Calculated properties

When BaSrZr2O6 in I-42m is calculated with r2SCAN, the density ρ is 5.809 g cm⁻³, the mean nearest-neighbor separation is 2.223 Å, the a is 5.851 Å, the unit-cell parameter c is 8.408 Å, the average distance d_avg from Ba to the 12 nearest atoms is 2.953 Å and the average distance d_avg from Sr to the 12 nearest atoms is 2.945 Å.
We ran r2SCAN on NaOsSiO5 in C2/c and found that its density ρ is 5.78 g cm⁻³, its decomposition energy (negative if stable) is -2 meV/atom and its cohesive energy per atom is 5.55 eV/atom.